Formula & Symmetry & System & Method & Remark & Result \\
\hline
amorphous germanium-tellurium (43 at.% Ge and 57 at.% Te) & - & - & r2SCAN with HSE06's shift & a learned potential made the glass; this method failed a lab check: Tauc gap, between like materials & calculated Tauc gap 0.378 eV \\
AuAgPd & #107 & - & r²SCAN & - & ε$_{1}$ at 633 nm -7.9; ε″(633 nm) 16 \\
Ni (111)/Nb$_{2}$O$_{5}$ (110) interface & - & - & r2SCAN+rVV10 & this method failed a lab check: a work of adhesion's change between two substrates & interfacial work of separation 1.36 J/m2; work of adhesion (capped at twice the metal surface energy) 1.36 J/m2; contact angle (CA) 117 degrees \\
SnMg$_{6}$SSe$_{6}$ & #160 & - & r²SCAN & - & Debye temperature from elastic constants 371.8 K \\
Zr3Ni2RuGa3 & P-62m & - & r²SCAN & - & 4s-projected electron count per Ga site in the occupied bands 1.1; Ga 4s-band center vs. E$_{F}$ (occupied states) -7.05 eV; 4p-projected electron count per Ga site in the occupied bands 2.4; Ga 4p-band center vs. E$_{F}$ (occupied states) -2.87 eV \\
MgCuP$_{4}$O$_{12}$ & #15 & - & r²SCAN & - & B/G 1.61; longitudinal speed of sound 6.19 km s⁻¹; transverse elastic wave velocity v$_{t}$ 3.61 km s⁻¹; average acoustic velocity 4.00 km s⁻¹; θ$_{Debye}$ 526 K; theoretical minimum κ$_{L}$ 1.5 W/m·K \\
Zr4As3P & R-3m & - & r²SCAN & - & average Bader volume of Zr 14.2 Å3; average Bader volume of As 26.1 Å3; average Bader volume of P 23.7 Å3 \\
MgAcGeCl & #166 & - & r2SCAN+rVV10 & - & electron effective mass in the ab plane 0.51 m_e; m$_{e}$* along c 2.8 m_e \\
Pmc21 ScAlN2(010) [wurtzite (10-10)] on P21/c TaON(100) & - & - & r2SCAN+rVV10 & - & interfacial work of separation 1.81 J/m2; shortest interfacial contact distance 2.08 Å; dipole-induced potential shift at the interface -0.964 eV \\
monolayer PtSe$_{2}$ stacked on monolayer Sb$_{2}$Te$_{3}$ & - & - & r2SCAN+rVV10 & - & interlayer binding energy 15.5 meV Å⁻²; interfacial distance 3.45 Å; interface dipole (ID) 0.138 eV \\
La$_{4}$Si$_{2}$O$_{8}$NF & #4 & - & r²SCAN & - & calculated density 5.34 g/cm^3; E$_{compound}$ − E$_{competing}$ phases 86 meV/atom; E$_{coh}$ 6.72 eV/atom \\
Sr2YFe2GaO7 & Cc & - & r2SCAN+U & - & 4p-projected electron count per Ga site in the occupied bands 0.8; mean energy of the filled gallium 4p states measured from the valence band edge -4.97 eV; 2p-projected electron count per O site in the occupied bands 5.2; mean energy of the filled oxygen 2p states measured from the valence band edge -3.65 eV \\
PtPd$_{3}$Sb & #12 & - & r²SCAN & - & Sb-site V$_{zz}$ 8.39 ×10²¹ V/m²; η$_{Q}$(Sb) 0.63; Sb quadrupolar coupling constant C$_{Q}$ (absolute value) 110 MHz; highest Sb NQR frequency 31.0 MHz \\
Al$_{3}$Ag$_{7}$La$_{2}$ & #10 & - & r²SCAN & - & stiffness coefficient c$_{11}$ 135 GPa; stiffness coefficient c$_{12}$ 66.1 GPa; stiffness coefficient c$_{13}$ 57.7 GPa; stiffness coefficient c$_{22}$ 156 GPa; stiffness coefficient c$_{23}$ 60.1 GPa; stiffness coefficient c$_{33}$ 139 GPa \\
ordered LiCl$_{0.5}$Br$_{0.5}$ & #122 & S$_{Cl}$ defect, on 1 of 8 sublattice sites & PBEsol & - & total spin magnetic moment of the cell 1 Bohr magnetons; maximum local spin moment 0.404 Bohr magnetons \\
Al$_{11}$RuY & #12 & - & r²SCAN & - & bulk modulus K 103 GPa \\